Calculated properties

## BaSnNbN₃ (C2)
DFT (r2SCAN) results
unit cell volume (24 atoms): 460.6 Å³

## A15 V₃Sb
DFT-PBEsol results
volume of the unit cell: 115.6 Å³
number of atoms in the cell: 8
volume per atom: 14.44 Å³

## Ti (Fm-3m)
EAM (force field) results
conventional cell volume: 71.72 Å³
number of atoms in the cell: 4
volume per atom: 17.93 Å³

## BaSrGe₄P₄ (P2/m)
vdW-DF3-opt1 results
volume of the unit cell: 226.0 Å³
number of formula units Z: 1

## Si (Ia-3)
DFT (r2SCAN) results
unit cell volume (16 atoms): 293.4 Å³

## AgRhS₂ (P3m1)
SevenNet-l3i5 (machine-learned potential) results
unit cell volume (Z = 1): 75.40 Å³

## NaZrS₂ (P6₃/mmc)
DFT (r2SCAN) results
unit-cell volume: 160.1 Å³
number of formula units Z: 2

## Ba3Mg3Sb2AsH3 (R3)
WC results
unit-cell volume (hexagonal axes, Z = 3): 849.7 Å³